MoPr2B2O9 (space group P-1, triclinic), boron vacancy defect, Wyckoff position 2i (0.24, 0.75, 0.84)
functional: r2SCAN with HSE06 band edges
remark: further charges may be stable
zero phonon line (hole capture at charge -3): 2.84 eV
relaxation energy (hole capture at charge -3): 0.90 eV
mean phonon energy (hole capture at charge -3): 41 meV
lower bound on the Huang Rhys factor (hole capture at charge -3): 21.8
classical barrier to nonradiative capture (hole capture at charge -3): 1.04 eV
emission peak if radiative (hole capture at charge -3): 1.94 eV

perovskite calcium titanate (space group Pnma, orthorhombic), titanium-on-calcium antisite defect
functional: r2SCAN with HSE06 band edges
remark: further charges may be stable; By its imaginary polar vibration the perfect crystal would distort at 0 K, and these numbers are for the undistorted form
zero phonon line (hole capture at charge +1): 3.39 eV
relaxation energy (hole capture at charge +1): 0.95 eV
mean phonon energy (hole capture at charge +1): 73 meV
classical barrier to nonradiative capture (hole capture at charge +1): 1.58 eV
emission peak if radiative (hole capture at charge +1): 2.45 eV
emission width at 300 K (hole capture at charge +1): 0.66 eV